Calculations on a SrAgAsO4(0 1 0) slab (Cmcm) (outermost layer a half-occupied layer of O, subsurface Ag, from the bulk band edges) with r2SCAN yield a surface electron affinity of 4.8 eV.

With HSE06 with spin–orbit coupling, we obtain for positive charge carriers (holes) in Ga2AlSb3 (I-4m2) a highest power factor over relaxation time (with a coefficient of at least 100 microvolt per K, 600 K) of 14 ×10¹⁰ W/(m K² s) and a highest power factor over relaxation time (with a coefficient of at least 100 microvolt per K, 900 K) of 31 ×10¹⁰ W/(m K² s).

With HISS, we obtain for neutral antimony on the selenium site (site 1 of 2) in Y6Ge2SbSe3 (P-1) (36-atom cell) a density of states within about 0.4 eV of the Fermi level of 0.130 states/eV per atom.

With HSE06, we obtain for a neutral I-on-Br antisite (5-fold site) in Cs2ThBr5I (I4mm) (36-atom cell) a mean outward shift of the defect site's first shell of neighbours of 0.086 Å and a largest shift of a host atom of 0.086 Å.

Calculations on Sb on Mo's site in MoO3-II (P21/m) with r²SCAN+rVV10 with HSE06 band edges yield an emission width at 300 K (hole capture at charge -1) of 0.62 eV.

Calculations on Er2Cu2O5 (Pna2_1) with r2SCAN yield an electron mass (along b) of 5.2 m_e and an electron mass (along a) of 8.7 m_e.

Calculations on an Y3CoNi2Al3(21-31) slab (P-62m) (no spin) with r2SCAN yield a surface energy of 1.5 J/m².

With HSE06, we obtain for ordered Sc0.5Ga0.5N (Pmc2_1) a calculated band gap of 3.6 eV.